First-principles data

[hybrid DFT (HSE06)] RbZr₂N₃ in I4/mmm: unit-cell volume = 190.7 Å³, number of formula units Z = 2
[r2SCANh] PbGeF8 in C2/m: unit-cell volume (20 atoms) = 274.8 Å³
[DFT (r2SCAN)] YPtAl in Pnma: unit-cell volume (Z = 4) = 235.3 Å³
[PET-OMAD-S (machine-learned potential)] InAlNSb in R3m: unit-cell volume (hexagonal axes) = 256.3 Å³, number of formula units Z = 3
[r2SCAN+D3(BJ)-ATM] Mg₂Y₃Ag in P4/mmm: unit-cell volume (Z = 1) = 155.2 Å³
[AM05] AgAu2InSb2 in P-4m2: unit-cell volume = 139.3 Å³, number of formula units Z = 1
[DFT-LDA] In₂Si₂O₇ in C2/m: unit-cell volume (Z = 2) = 258.3 Å³
[DFT (r2SCAN)] Cu3TaS4 in I-42m: unit-cell volume = 299.0 Å³, number of formula units Z = 2
[DFT (r2SCAN)] Cu2Au2Bi in P4/mbm: unit-cell volume = 174.2 Å³, number of formula units Z = 2
[r2SCAN+rVV10] AgAsSe₂ in R3̄m: unit-cell volume (hexagonal axes, 12 atoms) = 253.2 Å³
[SevenNet-0+D3(BJ) (machine-learned potential)] YLuO₃ in R3c: unit-cell volume (hexagonal axes) = 419.7 Å³, number of formula units Z = 6, volume per atom = 13.99 Å³
[MACE-MPA-0 (machine-learned potential)] Zn2SeTe in Amm2: unit-cell volume = 186.2 Å³, number of formula units Z = 2, volume per atom = 23.27 Å³